First-principles data

With r²SCAN+rVV10 with HSE06 band edges, we obtain for the point defect N_Te in Ga2Te5 (I4/m, No. 87) (8h position, fractional coordinates 0.19, 0.33, 0, optimal growth conditions for forming this defect) an E_form (EF at midgap) of 2.61 eV.

Calculations on ordered In0.75Ga0.25P0.75As0.25 (Cm, No. 8) with MS-PBEl yield a calculated min. direct gap of 0.642 eV.